[hybrid DFT (HSE06)] La₆Ge₂RuS₁₄ [P3]: high-frequency relative permittivity = 6.35, index of refraction = 2.52, Δn = 0.036, electronic zero-frequency reflectivity R(0) = 0.186, α_el = 82.6 Å³ per formula unit
[r2SCAN+rVV10] NaPb₂NpBr₈ [P2/m]: energy above the ground-state hull = 59 meV/atom, cohesive energy = 3.43 eV per atom, crystal density = 5.24 g/cc, heat of formation with spin-orbit effects included = -1.350 eV per atom
[DFT (r2SCAN)] SrPtCuSb2 [P4/nmm]: number of 5p electrons per antimony atom in filled states = 3.9, centroid of the occupied Sb 5p PDOS (E_F = 0) = -3.51 eV
[DFT (r2SCAN)] Y₅Sc₃As₈ [R-3m]: Sc–As nearest-neighbor distance = 2.79 Å, Y–As nearest-neighbor distance = 2.85 Å
[DFT (r2SCAN)] La3AsO3 [C2/m], at 600 K: lattice thermal conductivity κ_L of an individual 100 nm crystallite along the a axis = 0.99 W/(m K), single-grain lattice thermal conductivity κ_l (b axis, 100 nm grain) = 1.9 W/(m K), lattice thermal conductivity along the c axis within a single 100 nm grain = 0.93 W/(m K)
[HSE06 + spin-orbit coupling] PbFCl-type CaHBr, electrons: Seebeck coefficient (1e+18 cm⁻³ doping, 600 K) = -625 uV/K, Seebeck coefficient (1e+19 cm⁻³ doping, 600 K) = -427 uV/K, Seebeck coefficient (1e+20 cm⁻³ doping, 600 K) = -236 uV/K, Seebeck coefficient (1e+21 cm⁻³ doping, 600 K) = -82 uV/K
[DFT (r2SCAN)] Sc₄TiN₄ [I4/m]: modulus of the titanium nuclear quadrupole coupling e²Qq/h = 50.4 MHz, highest Ti NQR frequency = 10.8 MHz, EFG V_zz (N) = -1.42 ×10²¹ V/m², nitrogen electric field gradient (EFG) asymmetry parameter = 0.28, modulus of the nitrogen nuclear quadrupole coupling e²Qq/h = 0.700 MHz, highest N NQR frequency = 0.574 MHz
[HSE06 + spin-orbit coupling] Sc₃GaC [Pm-3m], holes: Seebeck coefficient (1e+18 cm⁻³ doping, 600 K) = -26 uV/K, Seebeck coefficient (1e+19 cm⁻³ doping, 600 K) = -23 uV/K, Seebeck coefficient (1e+20 cm⁻³ doping, 600 K) = 5 uV/K, Seebeck coefficient (1e+21 cm⁻³ doping, 600 K) = 76 uV/K